BaSr2CaZr2Ti2O12 [R3m] by r2SCAN -> heat of formation -3.51 eV per atom
dithallium tritelluride (010) surface [C2/c], 9.7-Å-thick slab by HSE06 -> theoretical electronic band gap 1.24 eV; vs measured: bulk Tl2Te3 (C2/c): band gap = 0.7 eV
rhombohedral Bi<sub>2</sub>Te<sub>2</sub>Se(0001) on top of orthorhombic silver thioarsenate (010) by r²SCAN+rVV10 -> interfacial work of separation 0.28 J/m^2, smallest cross-interface atomic separation 3.17 angstrom, interfacial dipole -0.35 eV
CoNi<sub>2</sub>Sc<sub>6</sub> [Immm] by r2SCAN -> heat of formation -0.26 eV per atom
GaO<sub>3</sub>Si [P-31m] by LDA (remark: doubtful: it includes the strain energy of another functional's geometry) -> heat of formation -2.37 eV per atom
Br<sub>2</sub>S<sub>2</sub>V [C2/m] by r²SCAN+rVV10 -> volume 23.2 Å3/atom
cubic YMg(100) on top of hexagonal SrAgP(10-10) by r²SCAN+rVV10 -> smallest cross-interface atomic separation 2.68 angstrom, interfacial dipole -0.557 eV
AlAs<sub>2</sub>O<sub>7</sub>Rb [P-1] by r2SCAN -> static dielectric constant κ 8.0
Ag2Cr2O7 [P-1] by r2SCAN (remark: without LO-TO splitting) -> highest phonon wavenumber at q = 0 (without LO–TO splitting) 979 1/cm
TiMnRh2 [Fm-3m] by r2SCAN -> bare plasma frequency ω<sub>pl</sub> 3.20 eV, rms band velocity at the Fermi level 4.36 ×10⁵ m/s, product of resistivity and mean free path 22.7 ×10⁻¹⁶ Ω m², spin polarization of the current 43 %
Bi<sub>4</sub>S<sub>2</sub>SeTe<sub>3</sub> [Cm] by PET-MAD-S 1.6+D3(BJ) (machine-learned potential) -> heat of formation -0.41 eV per atom
Ba<sub>3</sub>O<sub>9</sub>TiZr<sub>2</sub> [P-3m1], hole transport by HSE06 + spin-orbit coupling -> Seebeck coefficient S at T = 600 K and doping concentration 1e+18 cm⁻³ 806 μV/K, Seebeck coefficient S at T = 600 K and doping concentration 1e+19 cm⁻³ 608 μV/K, Seebeck coefficient S at T = 600 K and doping concentration 1e+20 cm⁻³ 410 μV/K, Seebeck coefficient S at T = 600 K and doping concentration 1e+21 cm⁻³ 213 μV/K
Al<sub>4</sub>GaP<sub>5</sub> [Imm2], Cr<sub>Ga</sub>, in the growth regime where the defect forms most readily by r²SCAN with HSE06 band edges -> E<sub>form</sub> (E<sub>F</sub> at midgap) 1.56 eV
IrO<sub>7</sub>P<sub>2</sub> [P-1], T = 300 K by r2SCAN -> κ<sub>L</sub>,a 8.2 W/(m·K), b-direction phonon thermal conductivity k<sub>ph</sub> 7.5 W/(m·K), lattice thermal conductivity along [001] 6.9 W/(m·K)
C<sub>14</sub>H<sub>9</sub>CuN<sub>6</sub>S [P-1] by r²SCAN+rVV10 -> electron occupation of the 1s subshell per hydrogen atom 0.6, DOS-weighted average of E − E<sub>VBM</sub> over occupied H 1s states -6.96 eV, electron occupation of the 3p subshell per sulfur atom 4.3, DOS-weighted average of E − E<sub>VBM</sub> over occupied S 3p states -4.13 eV
CsFe(SO4)2 [P-3m1] by HSE06 -> maximum absolute local magnetic moment on Fe (atomic-sphere integration) 4.12 μ_B